Simulation summary

| compound | space group | functional | volume of the conventional unit cell (16 atoms) [Å³] |
|---|---|---|---|
| VB3 | C2/m | DFT (r2SCAN) | 120.5 |